Formula; Space group; Method; Result
Ca₂Fe₃Mn₅O₂₄Sr₆; P2, monoclinic; DFT-HSE06; calculated band gap 0.00 eV
BeSe₂Zn; I4̄2d, tetragonal; DFT-r2SCAN; relative energy of the α-NaFeO2-type form 472 meV per atom
IrK₃O₆Sr₂; C2/m, monoclinic; DFT-HSE06; calculated least direct gap 1.73 eV
Ag₃Sb; Pmmn, orthorhombic; DFT-r2SCAN; "highest mode slope 4.5 cm-1/GPa; highest mode Gruneisen parameter 2.80; least Gruneisen parameter of modes from 50 cm-1 2.3; bulk modulus 83 GPa"
AlCa₆Zn₅; Cmmm, orthorhombic; DFT-r2SCAN; "states at the Fermi level per eV per atom of its element (Ca 3d) 0.60; states at the Fermi level per eV per atom of its element (Zn 3d) 0.006; states at the Fermi level per eV per atom of its element (Al 3p) 0.77"
C9H6O; P212121; r²SCAN+rVV10; "energy above hull 339 meV/atom; cohesive energy 5.33 eV/atom; density 1.35 g/cm³"
MoOs₂; C2/m, monoclinic; DFT-r2SCAN; "density 18.13 g/cm³; energy above competing phases 42 meV/atom; cohesive energy 7.29 eV/atom; states at Fermi level 0.64 per eV per atom"
Cl₉CsRb₂Sb₂; P3̄m1, trigonal; r²SCAN+rVV10; "mean Bader basin volume (Cs) 39.0 Å³; mean Bader basin volume (Rb) 30.3 Å³; mean Bader basin volume (Sb) 18.0 Å³; mean Bader basin volume (Cl) 33.3 Å³"